When AlZr4N2 (Cmcm, no. 63) is calculated with DFT-r2SCAN, the E_form is -1.26 eV per atom.

When ZnHg3CdSe5 (Imm2, no. 44) is calculated with DFT (LDA) (remark: doubtful: it includes the strain energy of another functional's geometry), the E_form is -0.34 eV per atom.

When Ca4Sr8Ba (I4/m, no. 87) is calculated with DFT-PBEsol, the E_form is 0.02 eV per atom.

When Ni2PdSi6 (I4/mmm, no. 139) is calculated with MACE-MPA-0 (machine-learned potential), the E_form is -0.29 eV per atom.

When calcium ferrite-type CaAl2O4 (Pnma) is calculated with DFT-r2SCAN, the E_form is -3.29 eV per atom. As measured, CaAl2O4 (orthorhombic) has a formation enthalpy of -3.444 eV/atom.

We ran DFT-r2SCAN on Cr5Ge3 (I4/mcm, no. 140) and found that its E_form is -0.01 eV per atom.

When CuNa2Cl4 (C2/m, no. 12) is calculated with DFT-r2SCAN, the E_form is -1.51 eV per atom.

When Cu2AgSrSb2 (P-3m1, no. 164) is calculated with DFT-PBEsol, the E_form is -0.31 eV per atom.

We ran DFT-r2SCAN on AgPt4Ba8 (Cm, no. 8) and found that its E_form is -0.61 eV per atom.

When Ga3Au4CuY2 (P-4m2, no. 115) is calculated with DFT-r2SCAN, the E_form is -0.59 eV per atom.

When GaHg2AuTe4 (I-42m, no. 121) is calculated with DFT (LDA) (remark: doubtful: it includes the strain energy of another functional's geometry), the E_form is -0.11 eV per atom.

We ran DFT-r2SCAN on AlPtCo (Cmcm, no. 63) and found that its E_form is -0.60 eV per atom.

We ran r2SCAN+rVV10 on Sn2SbO6 (Cc) and found that its E_form is -1.80 eV per atom.

We ran DFT-HSE06 on Zn3Cd2MgTe6 (P3m1, no. 156) and found that its E_form is -0.66 eV per atom.

We ran r2SCAN+U on NiBaO3 (R-3m, no. 166) and found that its E_form is -1.76 eV per atom.

When GaZnHf (P63/mmc, no. 194) is calculated with DFT-r2SCAN, the E_form is -0.44 eV per atom.

We ran DFT-PBEsol on Zr6TeSe5 (P-62m, no. 189) and found that its E_form is -1.31 eV per atom.

We ran r2SCAN+rVV10 on V2TiSe4S2 (P3m1, no. 156) and found that its E_form is -1.01 eV per atom.

When LuLaO3 (P3m1, no. 156) is calculated with DFT (LDA), the E_form is -3.73 eV per atom.

We ran vdW-DF2 on wurtzite-stannite MgCu2SiS4 and found that its E_form is -0.82 eV per atom.

We ran r2SCAN+SOC on Ga4La3 (Immm, no. 71) and found that its E_form is -0.75 eV per atom.

When Sc2Co3Ga (R-3m) is calculated with PET-OMat-S (machine-learned potential), the E_form is -0.43 eV per atom.

We ran DFT-r2SCAN on InV5 (Cmmm, no. 65) and found that its E_form is -0.01 eV per atom.

When CrNbI6 (Cm) is calculated with r2SCAN+U+rVV10, the E_form is -0.54 eV per atom.

When BiZn2ScO6 (R3, no. 146) is calculated with SevenNet-0 (machine-learned potential), the E_form is -1.73 eV per atom.

When ordered SrS0.5Se0.5 (P4/mmm, no. 123) is calculated with DFT-HSE06 (remark: doubtful: it includes the strain energy of another functional's geometry), the E_form is -2.27 eV per atom.

We ran DFT-r2SCAN on Pd3Sc5 (P63/mcm, no. 193) and found that its E_form is -0.69 eV per atom.

We ran DFT-r2SCAN on RhLiF6 (R-3, no. 148) and found that its E_form is -2.01 eV per atom.

We ran DFT-PBEsol on SnMg5STeSe4 (Cm, no. 8) and found that its E_form is -1.04 eV per atom.

We ran rev-vdW-DF2 on Pt3Ti2S4Se6 (P3m1, no. 156) and found that its E_form is -0.76 eV per atom.

When NbV5Sn2 (P-4m2) is calculated with DFT-HSE06 (remark: doubtful: it includes the strain energy of another functional's geometry), the E_form is -0.13 eV per atom.

We ran DFT-r2SCAN on MoZr2C3 (P-3m1, no. 164) and found that its E_form is -0.65 eV per atom.